Simulation summary

r2SCAN shifted to the HSE06 gap gives SnSi2As4 (space group P-42m) a n(E ⊥ c) at 589 nm of 4.36 and a refractive index along the c axis at 589 nm of 4.23.

r2SCAN+rVV10 shifted to the HSE06 gap predicts that AuAsSe (space group P21/c) has a RI at 589 nm (46° from the c axis) of 4.36, a refractive index for 589 nm light polarised parallel to the b-axis of 3.55 and a real part of the refractive index at 589 nm with the electric field 37° off the a axis of 5.56.

r2SCAN+rVV10 shifted to the HSE06 gap predicts that TaTcS4 (space group Pm) has a refractive index at 589 nm nearly normal to the ab plane of 3.14, a real part of the refractive index at 589 nm with the electric field 5° off the a axis of 4.18 and a refractive index for 589 nm light polarised parallel to the b-axis of 5.03.

r2SCAN shifted to the HSE06 gap with spin–orbit coupling gives K3Tl(SeO3)2 (space group P-3) a n(E ⊥ c) at 589 nm of 1.89 and a refractive index along the c axis at 589 nm of 1.77.

r2SCAN+rVV10 shifted to the HSE06 gap gives Hg2C2S3I4 (space group P21/c) a RI at 589 nm (27° from the c axis) of 2.37, a refractive index for 589 nm light polarised parallel to the b-axis of 2.47 and a real part of the refractive index at 589 nm with the electric field 26° off the a axis of 3.04.

r2SCAN+rVV10 shifted to the HSE06 gap gives CuCdCl4 (space group C2/c) a real part of the refractive index at 589 nm with the electric field 61° off the a axis of 1.91, a refractive index for 589 nm light polarised parallel to the b-axis of 1.92 and a RI at 589 nm (20° from the c axis) of 2.03.

r2SCAN shifted to the HSE06 gap gives Ca3B2N4 (space group C2/m) a refractive index at 589 nm nearly normal to the ab plane of 1.93, a refractive index for 589 nm light polarised parallel to the b-axis of 1.94 and a real part of the refractive index at 589 nm with the electric field 9° off the a axis of 2.31.

r2SCAN shifted to the HSE06 gap predicts that RbK3(SeO3)2 (space group P-3) has a n(E ⊥ c) at 589 nm of 1.69 and a refractive index along the c axis at 589 nm of 1.58.

r2SCAN shifted to the HSE06 gap predicts that TlTm2CuS4 (space group Cmcm) has a refractive index for 589 nm light polarised parallel to the a-axis of 2.76, a refractive index for 589 nm light polarised parallel to the b-axis of 2.72 and a refractive index along the c axis at 589 nm of 2.78.

r2SCAN shifted to the HSE06 gap gives olivine magnesium orthogermanate a refractive index for 589 nm light polarised parallel to the a-axis of 1.70, a refractive index for 589 nm light polarised parallel to the b-axis of 1.71 and a refractive index along the c axis at 589 nm of 1.77. Measurements on Mg2GeO4 (Pnma) find a refractive index of 1.717 (olivine, at 589 nm, middle principal value) and a refractive index of 1.698 (olivine, at 589 nm, least principal value).

r2SCAN+U+rVV10 shifted to the HSE06 gap predicts that CsCr2Cl6 (space group P-31m) has a n(E ⊥ c) at 589 nm of 1.78 and a refractive index along the c axis at 589 nm of 1.83.

r2SCAN shifted to the HSE06 gap gives NaCuSe (space group P4/nmm) a n(E ⊥ c) at 589 nm of 2.68 and a refractive index along the c axis at 589 nm of 2.86.